First-principles data

AuZn intermetallic [#157] / r2SCAN meta-GGA / shear modulus: 36 GPa / Young's modulus: 98 GPa
molybdenum cobalt phosphide (MoCoP) [#62] / r2SCAN meta-GGA / shear modulus: 131 GPa / Young's modulus: 338 GPa
La2RuPt3Si4 [P-4m2] / r2SCAN meta-GGA / shear modulus: 81.7 GPa / Young's modulus: 209 GPa / Poisson ratio: 0.28 / density: 9.94 g/cm³ / hydrostatic bulk modulus: 157 GPa / universal anisotropy index: 0.08
barium yttrium zinc germanide (BaYZn2Ge2) [#194] / r2SCAN meta-GGA / shear modulus: 45 GPa / Young's modulus: 110 GPa
strontium hafnium titanium oxide (Sr3HfTi2O9) [#164] / r2SCAN meta-GGA / shear modulus: 113 GPa / Young's modulus: 282 GPa / Poisson ratio: 0.24 / density: 6.00 g/cm³ / hydrostatic bulk modulus: 182 GPa / universal anisotropy index: 0.04
NbNiAl intermetallic [#38] / r2SCAN meta-GGA / shear modulus: 105 GPa / Young's modulus: 264 GPa
Pd2TeSe [#187] / r2SCAN meta-GGA / shear modulus: 10 GPa / Young's modulus: 31 GPa
LuWO4Cl [P-1] / r2SCAN meta-GGA / shear modulus: 28.2 GPa / Young's modulus: 74.9 GPa / Poisson ratio: 0.33 / density: 6.46 g/cm³ / hydrostatic bulk modulus: 68.7 GPa / universal anisotropy index: 1.9
aluminum chromium oxide (Al3CrO6) [#7] / r2SCAN+U / shear modulus: 151 GPa / Young's modulus: 378 GPa / Poisson ratio: 0.25 / density: 4.31 g/cm³ / hydrostatic bulk modulus: 250 GPa / universal anisotropy index: 0.05
Ba6TeSe3S2 [#12] / r2SCAN+rVV10 / shear modulus: 23.3 GPa / Young's modulus: 58.7 GPa / Poisson ratio: 0.26 / density: 4.80 g/cm³ / hydrostatic bulk modulus: 40.3 GPa / universal anisotropy index: 1.1
TaWNi2B2 [Pmn21] / r2SCAN meta-GGA / shear modulus: 185 GPa / Young's modulus: 464 GPa
Y2Pt4Ga5 intermetallic [#69] / r2SCAN meta-GGA / shear modulus: 55.3 GPa / Young's modulus: 146 GPa / Poisson ratio: 0.32 / density: 10.9 g/cm³ / hydrostatic bulk modulus: 137 GPa / universal anisotropy index: 0.11